First-principles data

Calculations on SiSn (No. 166) with OFR2 yield a unit-cell volume (hexagonal axes) of 320.4 Å³ and a number of atoms in the cell of 12. Calculations on Al$_5$BAs$_6$ (No. 156) with DFT (PBEsol) yield a unit-cell volume of 256.9 Å³ and a number of atoms in the cell of 12. With r2SCAN meta-GGA, we obtain for MgTiN2 (I41/amd) a unit-cell volume (16 atoms) of 155.0 Å³. With DFT (PBEsol), we obtain for Cu$_2$PdSn (No. 123) a unit-cell volume of 57.88 Å³, a number of atoms in the cell of 4 and a volume per atom of 14.47 Å³. With r2SCAN meta-GGA, we obtain for CaZn2 (P63/mmc) a unit-cell volume (12 atoms) of 233.6 Å³. Calculations on F6HgPt (R-3) with DFT (PBE) yield a unit-cell volume (hexagonal axes, 24 atoms) of 369.6 Å³ and a volume per atom of 15.40 Å³. Calculations on hexagonal close-packed rhenium with DFT (PBEsol) yield a unit-cell volume (2 atoms) of 29.10 Å³ and a volume per atom of 14.55 Å³. Calculations on RbCuSi$_2$ (No. 131) with AM05 yield a unit-cell volume (Z = 2) of 346.9 Å³.